Ca₂Ni₃PtSb₄ (P4̄m2, #115) by r²SCAN -> Ca 3d projected DOS at the Fermi level (states/eV per Ca atom) 0.28, Ni 3d projected DOS at the Fermi level (states/eV per Ni atom) 0.61, Pt 5d projected DOS at the Fermi level (states/eV per Pt atom) 0.39, Sb 5s projected DOS at the Fermi level (states/eV per Sb atom) 0.066, Sb 5p projected DOS at the Fermi level (states/eV per Sb atom) 0.39
Mn₁₃Si₃ (P4mm, #99) by r²SCAN -> Mn 3d projected DOS at the Fermi level (states/eV per Mn atom) 0.62, Si 3p projected DOS at the Fermi level (states/eV per Si atom) 0.20